Simulation summary

Q: What does r2SCAN meta-GGA give for diffusion of interstitial In in AlN (q=+3) (remark: r2SCAN's barrier changed by +0.38 eV from the smaller supercell to the larger, so it may not be converged in the cell's size; In r2SCAN a form with the displaced host atom further from the guest, or the host further rearranged, lies up to 0.3 eV below the lowest compact form; this method missed its lab check)?
A: The migration barrier (within the (0 0 1) plane) is 1.89 eV.

Task: estimate the HSE06 hybrid DFT result for K₂VO₈P₂ in P4bm.
Answer: computed least direct gap 4.33 eV

Q: What does r²SCAN+U give for CoMgF₅ in Immm?
A: The net magnetic moment is 0.00 μB per atom.

Task: estimate the HSE06 hybrid DFT result for PbFr₂F₈ in C2/m.
Answer: computed least direct gap 5.07 eV, computed band gap with spin-orbit coupling 4.78 eV and computed least direct gap with spin-orbit coupling 4.81 eV

Q: What does GGA-PBEsol give for Pb₂AuNi in P-3m1?
A: The lowest optical phonon at the zone centre (negative if imaginary) is 80.86 cm⁻¹.

Q: What does r²SCAN+rVV10 give for CrSr₃P₃ in Cmce?
A: The formation energy is -1.09 eV per atom.

Q: What does vdW-DF3-opt1 give for InSc₃Sr₂O₈ in Cm (+2.25% (100) biaxial strain)?
A: The volume is 13.0 Å³ per atom.

Q: What does r²SCAN+rVV10 give for NbS₂ in P6₃/mmc?
A: The exfoliation energy is 22.7 meV/Å², the exfoliation energy is 73 meV/atom, the layer ionisation energy is 6.33 eV and the layer electron affinity is 6.05 eV.

Q: What does r²SCAN+rVV10 give for PuLiCs₂I₆ in C2/m?
A: The energy above hull is 0.0 meV/atom, the cohesive energy is 3.15 eV/atom, the density is 4.98 g/cm³ and the formation energy with spin-orbit coupling is -1.569 eV/atom.

Q: What does HSE06+SOC give for NbCu₃Te₃Se in R3m?
A: The undoped Seebeck coefficient (900 K) is 332 μV/K.

Task: estimate the r2SCAN meta-GGA result for RhNiTa₄ in I422.
Answer: width of hyperbolic range 0.00 eV and mean interband ε2 from 800 to 2500 nm 54

Task: estimate the HSE06+SOC result for AuInGeS3 in Cmcm.
Answer: undoped conductivity over relaxation time (a, 600 K) 3.6e-05 ×10¹⁸ per Ω m s and undoped conductivity over relaxation time (a, 900 K) 0.0038 ×10¹⁸ per Ω m s

Task: estimate the r2SCAN meta-GGA result for amorphous Si₀.₇₃Mg₀.₂₇O₀.₃₅₆N₀.₉₁₆ (remark: a learned potential made the glass).
Answer: static dielectric constant 9.298

Task: estimate the GGA-PBEsol result for Pd₂Ta₃ in I4/mmm (remark: without LO-TO splitting).
Answer: highest zone-center phonon frequency 189 cm⁻¹

Q: What does r²SCAN+rVV10 give for ReCs₂Cl₆ in Fm-3m?
A: The largest atomic moment is 1.83 μB, the magnetisation is 0.00 T and the lead of parallel spins over the best other order is -8 meV per magnetic atom.

Q: What does r2SCAN meta-GGA give for Ga₃PtSc₃ in C2/m?
A: The unscreened plasma energy of free electrons is 2.92 eV, the least unscreened plasma energy over polarisations is 1.96 eV, the lowest plasmon is 14.18 eV, the plasmonic quality −ε1/ε2 at 633 nm is 0.16, the sunlight absorbed by an opaque piece is 45 % and the daylight through a 10 nm film is 32 %.

Q: What does HSE06+SOC give for electron carriers in SnPb₇Te₈ in Fm-3m?
A: The Seebeck coefficient at 600 K (doping 1e+18 per cm³) is -93 μV/K, the Seebeck coefficient at 600 K (doping 1e+19 per cm³) is -154 μV/K and the Seebeck coefficient at 600 K (doping 1e+20 per cm³) is -84 μV/K.

Q: What does r²SCAN+U give for Ba2CoGe2O7 in P-421m (at 300 K)?
A: The cubic forces at classical thermal displacements percent of harmonic is 17, the four phonon percent of heat carrying phonons scattering is 13 and the tunnelling percent of conductivity is 15.

Task: estimate the r²SCAN+rVV10 result for InBa₂N in Cmcm.
Answer: resistivity times mean free path along worst axis 89.0 ×10⁻¹⁶ Ω m²

Task: estimate the PET-OMAD-S (machine-learned potential) result for Ag₂LaSrP₂ in P-3m1.
Answer: lowest optical phonon at the zone centre (negative if imaginary) 88.43 cm⁻¹

Q: What does r2SCAN meta-GGA give for amorphous Fe57B20Hf13W10 (remark: a learned potential made the glass)?
A: The density is 10.3 g/cm³.

Q: What does r2SCAN meta-GGA give for ZnHf₂N in Cmcm?
A: The formation energy is -1.12 eV per atom.

Q: What does r2SCAN meta-GGA give for CoMn₅ in P4/mmm?
A: The volume is 13.7 Å³ per atom.

Q: What does r2SCAN meta-GGA give for FeRhPdPt in I-4m2?
A: The mean Bader charge (Fe) is 0.86 e, the mean Bader charge (Rh) is -0.09 e, the mean Bader charge (Pd) is -0.19 e and the mean Bader charge (Pt) is -0.58 e.